| Crystal | Symmetry | Functional | Result |
|---|---|---|---|
| SnRhScMg | No. 216 | PET-OMAD-S (machine-learned potential) | unit cell volume 288.6 Å³; number of atoms in the cell 16; volume per atom 18.04 Å³ |
| AlScGa$_2$O$_6$ | No. 1 | r²SCAN | unit-cell volume 215.6 Å³; number of atoms in the cell 20 |
| MoON | P-6m2 | r²SCAN | cell volume V 37.32 Å³; number of formula units Z 1 |
| Mn$_5$RbS$_8$ | No. 12 | PBEsol | unit cell volume (Z = 2) 452.4 Å³ |
| Ba3Sn2O7 | I4/mmm | r²SCAN+rVV10 | conventional cell volume 367.9 Å³; number of atoms in the cell 24 |
| Ba2PbHfO6 | Fm-3m | optB88-vdW | volume of the conventional unit cell 623.4 Å³; number of atoms in the cell 40 |
| NiRu$_5$ | No. 65 | PBEsol | unit cell volume (Z = 2) 155.1 Å³ |
| davemaoite (calcium metasilicate) | No. 221 | PBE | cell volume (Z = 1) 46.99 Å³ |
| SnSi$_5$Ge$_6$ | No. 5 | GFN1-xTB (tight binding) | unit-cell volume 569.8 Å³; number of atoms in the cell 24 |
| LuNdO$_3$ | No. 62 | HSE06 | cell volume (Z = 4) 285.8 Å³ |
| MoNbN | No. 123 | r²SCAN | volume of the unit cell 112.5 Å³; number of formula units Z 3 |
| CuHCl2F | Pnma | PBEsol | unit cell volume 327.8 Å³; number of formula units Z 4 |
| Cd$_3$LiRbO$_4$ | No. 8 | PBEsol | volume of the conventional unit cell 275.3 Å³; number of atoms in the cell 18 |
| NbNaOH$_3$ | No. 2 | PBE | cell volume (Z = 2) 143.2 Å³; volume per atom 11.93 Å³ |
| Ga$_3$Co$_7$Cr$_4$ | No. 166 | r²SCAN | conventional cell volume (hexagonal axes) 478.8 Å³; number of atoms in the cell 42 |
| ZnGaScO$_4$ | No. 160 | r²SCAN | unit cell volume (hexagonal axes) 236.5 Å³; number of formula units Z 3; volume per atom 11.26 Å³ |